Computed values

[HSE06+BSE] NiCdF6 in R-3, -2% [0001] uniaxial strain: lowest dipole-allowed exciton energy = 3.007 eV
[HSE06+BSE] KMgRhH6 in F-43m: lowest dipole-allowed exciton energy = 3.663 eV, refractive index at 589 nm including excitonic effects = 2.255
[HSE06+BSE] C10H14O4Pt in P-1, at 2 GPa: lowest dipole-allowed exciton energy = 2.909 eV